Calculated properties

crystal & symmetry & case & theory & remark & calculated energy gap [eV] & measured \\
\hline
indium tungsten nitride (InWN$_3$) & R3c & - & SCAN & - & 1.8 & - \\
yttrium sulfide (Y$_4$S$_3$) & C2/m & - & hybrid DFT (HSE06) & - & 0.0 & - \\
Ba$_2$SrAl$_2$SnSe$_9$ & P$\bar{3}$m1 & - & N12 & - & 0.0 & - \\
rubidium copper fluoride (Rb$_3$Cu$_2$F$_6$) & I4/mmm & - & hybrid DFT (HSE06) & - & 0.0 & - \\
Tl$_2$ReI$_2$Br$_4$ & C2/m & - & hybrid DFT (HSE06) & - & 2.2 & - \\
ordered Rb$_{0.5}$K$_{0.5}$O & C2/c & uniaxial [001] strain of +2.25% & mBJ & - & 5.4 & - \\
Hg3ZnSe2Te2 & Amm2 & - & hybrid DFT (HSE06) & - & 0.2 & - \\
CsRb$_2$AsO$_4$ & I$\bar{4}$2m & - & optB88-vdW & - & 3.2 & - \\
Nb$_3$Au$_2$ intermetallic & I4/mmm & (001) biaxial strain, ε = +1% & DFT-PBEsol & - & 0.0 & - \\
Ca$_2$Pt$_7$Ga$_{12}$ intermetallic & P$\bar{6}$ & - & DFT (r2SCAN) & - & 0.0 & - \\
tetrachlorosilane & I$\bar{4}$3m & - & rVV10 & - & 5.1 & - \\
rubidium holmium thorium telluride (Rb$_3$Ho$_3$ThTe$_8$) & R$\bar{3}$m & - & hybrid DFT (HSE06) & 4f levels left out & 1.9 & - \\
V$_4$CN$_3$ & P2/m & constrained to the Nb$_4$CN$_3$ lattice & BEEF-vdW & - & 0.0 & - \\
Al2 Ga1 In1 Sb4 & P3m1, trigonal & - & DFT-PBEsol & - & 0.0 & - \\
potassium sulfocyanate & Pbcm & - & hybrid DFT (HSE06) & - & 5.2 & - \\
VCuSn$_2$ intermetallic & P4/nmm & - & DFT (r2SCAN) & - & 0.0 & - \\
CdI3 & C2 & +1.6% biaxial strain in the (100) plane & hybrid DFT (HSE06) & - & 2.8 & - \\
chalcopyrite CuGaTe2 & I-42d & - & DD-r2SCANH with spin-orbit coupling & - & 1.0 & band gap 1.2 eV (chalcopyrite, 300 K) \\
Hf$_4$Zr$_2$CoBi$_2$ intermetallic & Amm2 & - & hybrid DFT (HSE06) & - & 0.0 & - \\
K2Pt(CN)4Br2 & P21/c & - & DFT (r2SCAN) & - & 2.2 & - \\
scandium nickel boride (ScNiB$_2$) & Cmcm & - & DFT (r2SCAN) & - & 0.0 & - \\
Ag2Rh5 & I4/mmm & +2% uniaxial strain along [001] & AM05 & - & 0.0 & - \\
lead ytterbium copper selenide (PbYbCuSe$_3$) & Cmcm & - & hybrid DFT (HSE06) & - & 0.9 & - \\
indium(III) phosphide & P4$_2$/mnm & - & hybrid DFT (HSE06) & - & 1.6 & InP (cubic (-43m), F-43m): band gap 1.35 eV \\